crystal & space group & functional & plasma frequency [eV] & rms Fermi velocity [×10⁵ m/s] & resistivity times mean free path [×10⁻¹⁶ Ω m²] & lowest plasma frequency [eV] & highest plasma frequency [eV] & resistivity times mean free path along best axis [×10⁻¹⁶ Ω m²] \\
\hline
ScHfPt$_4$Ge$_2$ & Amm2 & r²SCAN & 3.61 & 5.50 & 21.6 & 1.74 & 4.75 & 13.4 \\